Compound & Symmetry & Functional & Remark & Result \\
\hline
Bi2O3 & Pmn21 & r2SCAN & - & magnetic moment per formula unit 0.00 μB \\
Ba7Mg2Au10 & Immm & r2SCAN & - & total magnetic moment 0.00 μB per formula unit \\
MnBiS2 & C2/m & HISS & another spin order may be lower & net magnetic moment 4.18 μB per formula unit \\
As$_4$Ba$_5$Pd$_4$ & I-4m2, no. 119 & PBEsol & - & magnetic moment per formula unit 0.00 μB \\
Cs3Pb2Br7 & I4/mmm & r2SCAN+rVV10 & - & magnetic moment per formula unit 0.00 μB \\
La2MgSiO6 & R-3 & HSEsol & - & total magnetic moment 0.00 μB/formula unit \\
L12 Ni$_3$Pt & - & SCAN & - & total spin moment 2.95 μB per formula unit \\
Ac$_2$LiNpS$_5$ & Cmc2$_1$, no. 36 & r2SCAN & - & net magnetic moment 0.00 μB per formula unit \\